Simulation summary

According to r2SCAN+rVV10, C10H8Br2N2Pd (C2/c, No. 15) has an electron eff. mass (5° off the (100) normal) of 1.6 mₑ, an electron effective mass me* along the b direction of 14 mₑ and an effective electron mass at 5° to the c direction of 21 mₑ. At the r2SCAN+U level, Li4CrOsO6 (C2, No. 5) shows an electron effective mass me* along the b direction of 5.0 mₑ and an electron effective mass me* along the a direction of 5.1 mₑ. According to DFT-r2SCAN, cuspidine-type Sr4Si2O7F2 has an effective electron mass along c* of 0.51 mₑ, an electron effective mass me* along the a direction of 0.51 mₑ and an electron effective mass me* along the b direction of 0.54 mₑ. At the r2SCAN+rVV10 level, HgIn4I2Br2 (C2/m) shows an effective electron mass at 22° to the c direction of 0.21 mₑ, an electron effective mass me* along the b direction of 0.61 mₑ and an electron effective mass me* at 17° to [101] of 1.6 mₑ.